DFT results

r2SCAN gives La4Ir (space group I4_1/amd) a resistivity times mean free path along worst axis of 26.7 ×10⁻¹⁶ Ω m² and a spin polarisation of current of 15 %.

r2SCAN with HSE06 band edges gives a La atom occupying a Hg lattice site in MgHgS2 (space group P3m1) a transition level above valence band (+1/0) of 1.71 eV and a transition level below conduction band (+1/0) of 0.02 eV.

rev-vdW-DF2 gives KCuSe2 (space group P-42_1m) (spin polarization neglected) a volume of 28.4 Å³ per atom.

r2SCAN predicts that FeGa2Se4 (space group P-42m) has a rms displacement at 298 K (Fe, c) of 0.097 Å, a rms displacement at 298 K (Fe, perpendicular to c) of 0.112 Å, a rms displacement at 298 K (Ga, c) of 0.108 Å, a rms displacement at 298 K (Ga, perpendicular to c) of 0.100 Å, a rms displacement at 298 K (Se, c) of 0.101 Å and a rms displacement at 298 K (Se, perpendicular to c) of 0.104 Å.

r2SCAN+rVV10 gives La3Pt3Bi4 (space group I-43d) a field gradient Vzz (La) of 6.41 ×10²¹ V/m², a field gradient's asymmetry (La) of 0.00, a quadrupole coupling size (La) of 31.9 MHz, a highest NQR line (La) of 6.84 MHz, a field gradient Vzz (Bi) of -45.0 ×10²¹ V/m² and a field gradient's asymmetry (Bi) of 0.00.

r2SCAN gives Ba4Mg3Zn (space group Pmm2) an energy of formation of -0.03 eV per atom.

r2SCAN gives SrPd8Ga4 (space group I4/mmm) an interband ε2 (0.5 eV) of 102, an interband ε2 (0.75 eV) of 52, an interband ε2 (1 eV) of 34, an interband ε2 (1.25 eV) of 26, an interband ε2 (1.5 eV) of 20 and an interband ε2 (2 eV) of 15.

r2SCAN+rVV10 with HSE06 band edges predicts that a F atom occupying a Se lattice site in Y2ZnSe4 spinel has a transition level above valence band (+1/0) of 1.04 eV and a transition level below conduction band (+1/0) of 0.01 eV.

LAK gives Na2TlInBr4 (space group P2/m) (remark: doubtful: it includes the strain energy of another functional's geometry) an energy of formation of -1.51 eV per atom.

r2SCAN gives Ca2MgZn4Ge3 (space group P-4m2) an interband ε2 (0.5 eV) of 14, an interband ε2 (0.75 eV) of 11, an interband ε2 (1 eV) of 19, an interband ε2 (1.25 eV) of 20, an interband ε2 (1.5 eV) of 21 and an interband ε2 (2 eV) of 23.

r2SCAN predicts that YCu5Au7 (space group Imm2) has a mean Bader basin volume (Y) of 14.6 Å³, a mean Bader basin volume (Cu) of 11.5 Å³ and a mean Bader basin volume (Au) of 19.7 Å³.

LDA gives MgYPt4 (space group F-43m) (on the lattice of MgYNi4) a density of states within about 0.2 eV of the Fermi level of 0.374 states/eV per atom.

r2SCAN gives MnCr2Se3S (space group Cm) a largest spin moment within a sphere of 4.20 μB.

r2SCAN gives ScHf3As4 (space group I4/mmm) a band centre from the Fermi level (filled shells, As 4p) of -4.21 eV.

r2SCAN + spin-orbit coupling predicts that CoNi5Zn4 (space group P4/mmm) has a spin magnetisation of 0.29 T.

r2SCAN+rVV10 gives amorphous Ti46Nb32Ta22 oxide (remark: a learned potential made the glass) a Cahill-Pohl minimum thermal conductivity at 300 K of 0.96 W/(m K), a Cahill-Pohl minimum thermal conductivity at high temperature of 1.1 W/(m K), a longitudinal speed of sound of 5.14 km/s and a transverse speed of sound of 2.78 km/s.

r2SCAN gives RaAuO2 (space group C2/m) a mean Bader charge (Ra) of 1.61 e, a mean Bader charge (Au) of 0.65 e and a mean Bader charge (O) of -1.13 e.

r2SCAN+rVV10 predicts that AgTeSe (space group R3m) has an interband ε2 (0.5 eV) of 12, an interband ε2 (0.75 eV) of 9.4, an interband ε2 (1 eV) of 6.5, an interband ε2 (1.25 eV) of 7.2, an interband ε2 (1.5 eV) of 7.7 and an interband ε2 (2 eV) of 7.2.

r2SCAN gives La5O4(SeO3)2Br3 (space group C2/m) a hole mass (at 8° from a) of 4.5 m_e, a hole mass (along b) of 5.1 m_e and a hole mass (at 8° from the normal to the ab plane) of 18 m_e.

r2SCAN predicts that SrAsO3 (space group Cm) has an energy above hull of 123 meV/atom, a cohesive energy of 4.84 eV/atom and a density of 4.27 g/cm³.

r2SCAN+rVV10 with HSE06 band edges predicts that interstitial S in MgHg3S4 (space group P-43m) (remark: further charges may be stable) has a zero phonon line (electron capture at charge +1) of 0.78 eV, a mean phonon energy (electron capture at charge +1) of 31 meV and a classical barrier to nonradiative capture (electron capture at charge +1) of 0.03 eV.

r2SCAN predicts that wolframite-type gallium orthotantalate (300 K) has a lattice thermal conductivity of 9.4 W/(m K), an isotopically pure lattice thermal conductivity of 9.5 W/(m K), a lattice thermal conductivity in 100 nm grains of 6.1 W/(m K), a lattice thermal diffusivity of 3.3 mm²/s, an isochoric heat capacity of 2.89 MJ/(m³ K) and a heat capacity weighted anharmonic linewidth percent of frequency of 1.9.

r2SCAN gives Mg2Hf2Pt3 (space group R-3m) a field gradient Vzz (Mg) of -1.63 ×10²¹ V/m², a field gradient's asymmetry (Mg) of 0.00, a quadrupole coupling size (Mg) of 7.82 MHz, a highest NQR line (Mg) of 2.35 MHz and a field gradient's asymmetry (Hf) of 0.00.

r2SCAN predicts that a (1 3 0)-oriented Nb5Bi surface (space group Cmmm) (top layer Nb, then Nb and Nb2Bi and, on the other side, top layer Nb, then Nb2Bi) has a mean surface energy of 1.82 J/m² and a mean tensile surface stress averaged over directions of 3.0 N/m.

r2SCAN gives Zn0.57In0.24Hf0.14Al0.05O1.285 glass (remark: a learned potential made the glass) a static dielectric constant of 13.981.

r2SCAN predicts that Ca2ZnSnO5 (space group Cmc2_1) has a rms displacement at 298 K (Sn, a) of 0.059 Å, a rms displacement at 298 K (Sn, b) of 0.065 Å, a rms displacement at 298 K (Sn, c) of 0.075 Å, a rms displacement at 298 K (O, a) of 0.079 Å, a rms displacement at 298 K (O, b) of 0.080 Å and a rms displacement at 298 K (O, c) of 0.097 Å.

r2SCAN+rVV10 predicts that Nb2PtSe6 (space group C2/m) has a states at the Fermi level per eV per atom of its element (Pt 5d) of 0.090, a states at the Fermi level per eV per atom of its element (Nb 4d) of 0.84 and a states at the Fermi level per eV per atom of its element (Se 4p) of 0.20.

r2SCAN predicts that HfTi2Te (space group Pnma) has a nearest neighbours (Ti–Te) of 2.78 Å, a nearest neighbours (Ti–Ti) of 2.80 Å and a nearest neighbours (Hf–Te) of 2.88 Å.

Boltzmann equation in the hybrid HSE06 gives ScGa(BO3)2 (space group R-3) (temperature: 300) a mean lattice thermal conductivity at 300 K by the Boltzmann equation in HSE06 of 13.78 W/(m K), a lattice thermal conductivity in its worst direction at 300 K by the Boltzmann equation in HSE06 of 12.27 W/(m K), a ratio of the best direction's lattice thermal conductivity to the worst's at 300 K by the Boltzmann equation in HSE06 of 1.19, a mean width of the phonons, as a share of their frequency, at 300 K by the Boltzmann equation in HSE06 of 1.16 % and a share of the lattice thermal conductivity that is tunnelling between modes at 300 K by the Boltzmann equation in HSE06 of 2.50 %.

HSE06 gives CaZnAsN (space group P4/nmm) a lowest optical phonon at the zone centre (negative if imaginary) of -156.1 cm⁻¹.

HSE06 predicts that a neutral Sb vacancy (site 1 of 7) in InGa6Sb7 (space group P1) (28-atom cell) has a calculated gap between filled and empty levels of 0.000 eV.

r2SCAN+rVV10 predicts that Na2SrHgBr6 (space group R3) has an electron mass (in the ab plane) of 0.77 m_e and an electron mass (along c) of 0.75 m_e.